Computed values

[r2SCAN+rVV10] TiZrCu [I4mm]: volume per atom = 17.0 Å³/atom
[WC] AgAu2In [Cmc21]: formation energy = -0.06 eV/atom
[r2SCAN+rVV10 with HSE06 band edges] GaSb(110)/BaSnO3(100) interface: E_v(GaSb) - E_v(BaSnO3) = 2.62 eV, E_c(GaSb) - E_c(BaSnO3) = 0.647 eV
[DFT-r2SCAN] Pd15AuIn4 [P4/mmm]: volume-specific absorption cross-section σ_abs/V of a small sphere in H₂O (400–700 nm) = 19 μm²/μm³, volume-specific absorption cross-section σ_abs/V of a small sphere in H₂O (700–1350 nm) = 5.0 μm²/μm³
[r2SCAN with HSE06 band edges] Cu10Te4S13 [Cm], Pm on Te's site, site 2a at 0.21 0 0.53, in the growth that favours it most: E_f(q = +2, E_F = E_VBM) = 1.83 eV, E_f(q = +1, E_F = E_VBM) = 1.52 eV, E_f(q = 0, E_F = E_VBM) = 2.32 eV, E_f(q = -1, E_F = E_VBM) = 2.52 eV
[DFT-r2SCAN] ZrRh4Zn3 [R-3m]: volume-specific absorption cross-section σ_abs/V of a small sphere in H₂O (400–700 nm) = 13 μm²/μm³, volume-specific absorption cross-section σ_abs/V of a small sphere in H₂O (700–1350 nm) = 5.9 μm²/μm³
[DFT-HSE06] NiCuAu [#12]: calculated band gap = 0.00 eV
[r2SCAN + spin-orbit coupling] TaFe5Pt6 [#65]: Ta orbital moment for magnetization along the c axis = -0.043 μB
[DFT-PBEsol] BaMo2O4 [I41/amd], on the lattice of CaMo2O4: lowest Γ-point phonon frequency excluding acoustic modes (imaginary reported as negative) = -332.4 cm⁻¹
[r2SCAN+rVV10] Li2Cd3Br8 [#12]: electron occupation of the 4d subshell per cadmium atom = 10, occupied Cd 4d band centre relative to the VBM = -7.09 eV, electron occupation of the 4p subshell per bromine atom = 5.7, occupied Br 4p band centre relative to the VBM = -1.44 eV
[DFT-HSE06] MgPtAu2O4 (11-1) [#10], top layer 2 O, then MgPtAu2, from the bulk band edges: valence band maximum below the vacuum level = 5.45 eV
[DFT-r2SCAN] BiCu2O4 [I41/a]: m* of holes parallel to the (001) plane = 4.0 m_0, m_h* along c = 1.8 m_0
[DFT-r2SCAN] Sr4MgSi2N6 [#70]: mean on-site interatomic force constant (IFC) for Sr = 110 N/m, mean on-site interatomic force constant (IFC) for Mg = 154 N/m, mean on-site interatomic force constant (IFC) for Si = 528 N/m, mean on-site interatomic force constant (IFC) for N = 239 N/m
[optB88-vdW+U] IrWO5 [#107]: calculated band gap = 0.00 eV
[DFT-r2SCAN] Ca2ZnO3 [P-3m1]: phonon thermal conductivity κ_ph in the direction where it is highest, from the Boltzmann equation with r2SCAN at 300 K = 3.57 W/(m·K)
[r2SCAN+rVV10] LaY2Bi3 [#164] (remark: metallic, and in good metals electrons carry most of the heat): ratio of bulk to shear moduli (K/G) = 1.69, longitudinal speed of sound = 3.60 km s⁻¹, shear-wave speed c_s = 2.07 km s⁻¹, average sound velocity = 2.30 km s⁻¹, T_Debye = 214 K, glass limit of κ_lat = 0.42 W/(m·K)
[r2SCAN with HSE06 band edges] LaAlO3 [#63], V_La center, lattice site 4a (0 0 0), growth environment most favourable for its incorporation: E_f(q = +3, E_F = E_VBM) = 5.34 eV, E_f(q = +2, E_F = E_VBM) = 5.72 eV, E_f(q = -1, E_F = E_VBM) = 8.85 eV, E_f(q = -2, E_F = E_VBM) = 9.67 eV, E_f(q = -3, E_F = E_VBM) = 12.07 eV
[DFT-r2SCAN] Ba3Sr4O7 [#71]: rigidity modulus = 46.1 GPa, tensile modulus = 116 GPa, ν = 0.26, density = 5.46 g/cm³, bulk modulus B = 82.5 GPa, A^U = 0.03
[DFT-r2SCAN] Sr2Ca6Ir [#225]: Sr 4d projected DOS at the Fermi level (states/eV per Sr atom) = 1.12, Ca 3d projected DOS at the Fermi level (states/eV per Ca atom) = 0.50, Ir 5d projected DOS at the Fermi level (states/eV per Ir atom) = 0.11
[DFT-r2SCAN] CeAuSn [#186]: ΔE to next VB (same spin) = 0.00 eV
[DFT-r2SCAN] Na on GaAs(110): interface energy per unit area = -0.73 J m⁻²
[r2SCAN+rVV10] amorphous As26S74 (remark: a learned potential made the glass; this method failed its lab check; its conductivities tend to be low): thermal conductivity at 100 K from Allen-Feldman theory = 0.150 W/(m·K), thermal conductivity at 150 K from Allen-Feldman theory = 0.163 W/(m·K), thermal conductivity at 200 K from Allen-Feldman theory = 0.169 W/(m·K), thermal conductivity at 250 K from Allen-Feldman theory = 0.172 W/(m·K), thermal conductivity at 400 K from Allen-Feldman theory = 0.176 W/(m·K), thermal conductivity at 500 K from Allen-Feldman theory = 0.177 W/(m·K)
[r2SCAN+rVV10] Cs3PmHo2S6 [C2/m]: average QTAIM atomic volume of Cs = 35.1 Å^3, average QTAIM atomic volume of Pm = 18.5 Å^3, average QTAIM atomic volume of Ho = 15.5 Å^3, average QTAIM atomic volume of S = 32.1 Å^3
[DFT-r2SCAN] GeSi26C27 (110) [#216]: valence band maximum below the vacuum level = 5.59 eV
[r2SCAN+rVV10] ZrSe2 [#164], temperature: 300: κ_ph ∥ c (300 K, BTE, r2SCAN) = 2.22 W/(m·K)
[r2SCAN with HSE06 band edges] Ag2GaAlS4 [I-4], F on S's site, in the growth that favours it most (remark: further charges may be stable): formation energy with the Fermi level at midgap = 1.74 eV
[DFT-r2SCAN] Y2LuAlS6 [R3]: calculated smallest direct gap = 2.845 eV
[DFT-r2SCAN] La2Hf2O7 [#4]: electron Fröhlich parameter α_e = 7.70, average LO phonon energy = 60 meV
[DFT-r2SCAN] In2Ga4O9 [#165]: formation energy = -1.95 eV/atom
[DFT-r2SCAN] GaAl2P2Sb [Imm2]: lowest Γ-point phonon frequency excluding acoustic modes (imaginary reported as negative) = 77.60 cm⁻¹, mean κ_lat (T = 300 K) = 28.06 W/(m·K), mean phonon thermal conductivity κ_ph at 300 K, excluding phonon-isotope scattering = 28.60 W/(m·K)
[DFT-r2SCAN] La2Pd4Al3 [#64]: imaginary part of the dielectric constant due to interband transitions at 0.5 eV = 86, imaginary part of the dielectric constant due to interband transitions at 0.75 eV = 54, imaginary part of the dielectric constant due to interband transitions at 1 eV = 40, imaginary part of the dielectric constant due to interband transitions at 1.25 eV = 30, imaginary part of the dielectric constant due to interband transitions at 1.5 eV = 24, imaginary part of the dielectric constant due to interband transitions at 2 eV = 16
[r2SCAN + spin-orbit coupling] MgZnSe2 [#26], p-type transport: 300 K Seebeck coefficient when doped to 1e+18 carriers per cubic centimeter = 553 uV/K, 300 K Seebeck coefficient when doped to 1e+19 carriers per cubic centimeter = 357 uV/K, 300 K Seebeck coefficient when doped to 1e+20 carriers per cubic centimeter = 174 uV/K, 300 K Seebeck coefficient when doped to 1e+21 carriers per cubic centimeter = 52 uV/K